{"formula": "InZn2AuLa", "sg": "I-4m2", "xc": "DFT-r2SCAN", "position of the reflectivity dip [nm]": 450, "reflectance at the dip [%]": 36}
{"formula": "VCsN2", "sg": "Fd-3m", "case": "Nb replacing vanadium, 1 in 8", "xc": "DFT-HSE06", "calculated largest Eg near the Fermi energy [eV]": 1.380, "calculated E_LUMO − E_HOMO [eV]": 1.380}
{"formula": "RhLaAs", "sg": "P63/mmc", "xc": "DFT-r2SCAN", "interband contribution to ε2 at 3 eV": 9.2, "interband contribution to ε2 at 5 eV": 8.9}
{"formula": "Ru4NiV3", "sg": "I4/mmm", "xc": "DFT-r2SCAN", "interband contribution to ε2 at 0.5 eV": 49, "interband contribution to ε2 at 0.75 eV": 62, "interband contribution to ε2 at 1 eV": 69, "interband contribution to ε2 at 1.25 eV": 68, "interband contribution to ε2 at 1.5 eV": 60, "interband contribution to ε2 at 2 eV": 45}
{"formula": "P4O8", "sg": "C2/c", "xc": "r2SCAN+rVV10", "distance to the convex hull [meV/atom]": 75, "energy of cohesion [eV/atom]": 5.03, "mass density [g/cc]": 2.64, "experimental value": "P4O8 (phase not stated): density = 2.54 g/cm³ (294 K, orthorhombic)"}
{"formula": "full-Heusler Co2FeAl(110)/tetragonal SnO2(100) stack", "xc": "r2SCAN+rVV10", "remark": "this method failed a lab check: work of separation", "interfacial work of separation [J/m^2]": 2.42}
{"formula": "RuTeSe", "sg": "Fdd2", "case": "Mössbauer hyperfine parameters of 99Ru", "xc": "DFT-r2SCAN", "Ru Mössbauer isomer shift with respect to ruthenium metal [mm/s]": -0.55, "Ru Mössbauer quadrupole coupling constant e²qQ [mm/s]": -0.53, "main component Vzz of the EFG tensor at Ru [×10²¹ V/m²]": -6.79, "EFG asymmetry parameter η at the Ru site": 0.58}
{"formula": "Zr3Hf3Y4O18", "sg": "Cm", "case": "at 7.5 GPa", "xc": "DFT-PBEsol", "remark": "doubtful", "CBM effective mass [m₀]": 0.86}
{"formula": "CuRuO3F", "sg": "P-1", "xc": "DFT-r2SCAN", "elastic constant C45 [GPa]": -7.5, "elastic constant C46 [GPa]": -5.6, "elastic constant C56 [GPa]": -6.1}
{"formula": "Ga2SbAs3", "sg": "P31", "xc": "r2SCAN+rVV10", "mass density [g/cc]": 5.37, "energy relative to the most stable decomposition products [meV/atom]": 267, "energy of cohesion [eV/atom]": 3.04}
{"formula": "tricopper silicide (Cu3Si)", "sg": "Pm-3m", "xc": "PET-MAD-S 1.6 (machine-learned potential)", "lowest optical-branch frequency at the BZ center (negative for an imaginary mode) [1/cm]": 154.3}
{"formula": "CoMg14CaO16", "sg": "P4/mmm", "xc": "r2SCAN+U", "Ca-projected mean phonon frequency [1/cm]": 327, "Mg-projected mean phonon frequency [1/cm]": 336, "Co-projected mean phonon frequency [1/cm]": 221, "O-projected mean phonon frequency [1/cm]": 433}
{"formula": "Zn3Ba2Si4", "sg": "C2/m", "xc": "DFT-r2SCAN", "average Bader volume of Ba [Å3]": 25.2, "average Bader volume of Zn [Å3]": 17.1, "average Bader volume of Si [Å3]": 23.0}
{"formula": "Ba2TeCl2", "sg": "P-3m1", "xc": "derived from diffusion Monte Carlo on cohesion (with LDA's fixed nodes) and from the RPA on formation and cohesion (on r2SCAN's orbitals)", "cohesive-energy deficit in the random-phase approximation (RPA) [eV/atom]": 0.25}
{"formula": "C16H13N3O5", "sg": "P21", "xc": "r2SCAN+rVV10", "CBM effective mass [m₀]": 13.00}
{"formula": "Pt2Nb8Ta3", "sg": "P-1", "xc": "DFT-r2SCAN", "ρλ along the worst axis [×10⁻¹⁶ Ω m²]": 17.2}
{"formula": "SrCoAsO5H", "sg": "P212121", "xc": "r2SCAN+U", "average Bader volume of Sr [Å3]": 16.3, "average Bader volume of Co [Å3]": 9.3, "average Bader volume of H [Å3]": 1.7, "average Bader volume of As [Å3]": 7.7, "average Bader volume of O [Å3]": 14.3}
{"formula": "Ag2Pd4Ba3", "sg": "C2/m", "xc": "DFT-r2SCAN", "reflectance at 450 nm [%]": 43, "reflectance at 550 nm [%]": 47, "reflectance at 633 nm [%]": 47, "reflectance at 650 nm [%]": 47}
{"formula": "Sn5Ni5NbTi4", "sg": "R3m", "xc": "DFT-r2SCAN", "elastic constant C11 [GPa]": 240, "elastic constant C12 [GPa]": 89.4, "elastic constant C13 [GPa]": 92.6, "elastic constant C33 [GPa]": 237, "elastic constant C44 [GPa]": 78.9, "elastic constant C14 [GPa]": 4.6}
{"formula": "V3MgY4O12", "sg": "P-1", "xc": "r2SCAN+U", "remark": "without LO-TO splitting", "ω_max(Γ) [1/cm]": 680}
{"formula": "Nb3Ti", "sg": "P4/mmm", "xc": "DFT-r2SCAN", "average net Bader charge per Ti atom [e]": 0.79, "average net Bader charge per Nb atom [e]": -0.26}
{"formula": "PbNaRb2F6", "sg": "I4/m", "xc": "DFT-r2SCAN", "ab-plane hole mass [m₀]": 5.3, "hole effective mass along c [m₀]": 31}
{"formula": "Sc3Cu3GeSi2", "sg": "P-62m", "xc": "DFT-r2SCAN", "average interband dielectric loss factor ε″ over the 800–2500 nm band": 24}
{"formula": "germanium monoxide (GeO)", "sg": "Pca21", "xc": "r2SCAN+rVV10 and r2SCAN", "electron Fröhlich coupling constant": 1.36, "polaron binding energy E_pol (electron) [meV]": 93, "e⁻ polaron eff. mass [m₀]": 1.2, "Fröhlich polaron coupling constant for holes": 1.49, "polaron binding energy Ep (holes) [meV]": 102, "polaronic hole mass [m₀]": 1.4}
{"formula": "titanium dichloride (TiCl2)", "sg": "Fmm2", "case": "+0.5% biaxial strain in the (010) plane", "xc": "rVV10", "remark": "doubtful", "CBM effective mass [m₀]": 1.24}
{"formula": "C14 Laves phase Tc2Sc(10-10) surface", "case": "4.5 Å film", "xc": "DFT-r2SCAN", "E_vac − EF [eV]": 3.7}
{"formula": "Sn2Ag5Te7", "sg": "C2", "xc": "r2SCAN+rVV10", "tellurium 5s band centre (filled states only, Fermi level at zero) [eV]": -11.24, "Te 5p electron count per atom (filled states)": 4.5, "tellurium 5p band centre (filled states only, Fermi level at zero) [eV]": -2.60}
{"formula": "Al16Pd7Ti6", "sg": "Fm-3m", "xc": "DFT-r2SCAN", "main component Vzz of the EFG tensor at Ti [×10²¹ V/m²]": 1.65, "EFG asymmetry parameter η at the Ti site": 0.00, "magnitude of CQ(Ti) [MHz]": 9.83, "max. NQR freq. (Ti) [MHz]": 2.11}
{"formula": "GaCu3Zr2", "sg": "Fmmm", "xc": "DFT-r2SCAN", "partial DOS of Zr 4d states at EF per eV and Zr atom": 1.20, "partial DOS of Cu 3d states at EF per eV and Cu atom": 0.16, "partial DOS of Ga 4s states at EF per eV and Ga atom": 0.038, "partial DOS of Ga 4p states at EF per eV and Ga atom": 0.56}
{"formula": "Ti4AlN3", "sg": "P63/mmc", "case": "double counting: following, bands: r2scan, kelvin: 600, wavelength: 5000", "xc": "r2SCAN+DMFT at 600 K with no U on the anions, paramagnetic, from the conductivity under 0.5 eV", "DMFT plasma energy from the partial conductivity sum rule with a cutoff of 0.5 eV [eV]": 3.06}
{"formula": "Zn2Pt2La", "sg": "Fmmm", "xc": "HSE12", "calculated energy gap [eV]": 0.0}
{"formula": "Au5Pd6Te", "sg": "Immm", "xc": "DFT-r2SCAN", "interband contribution to ε2 at 0.5 eV": 72, "interband contribution to ε2 at 0.75 eV": 58, "interband contribution to ε2 at 1 eV": 40, "interband contribution to ε2 at 1.25 eV": 33, "interband contribution to ε2 at 1.5 eV": 28, "interband contribution to ε2 at 2 eV": 17}